DFT results

L21 InNi₂Sc was studied in r2SCAN meta-GGA, where its phonon-limited resistivity at 300 K along the best direction in r2SCAN, with any correction for spin-orbit coupling equals 14.39 μΩ cm.

Within r2SCAN meta-GGA, Al₂MgSc (P3m1) is found to have a phonon-limited resistivity at 300 K along the best direction in r2SCAN, with any correction for spin-orbit coupling of 31.58 μΩ cm and a product of density and phonon-limited resistivity at 300 K of 103.3 μΩ cm g/cm³.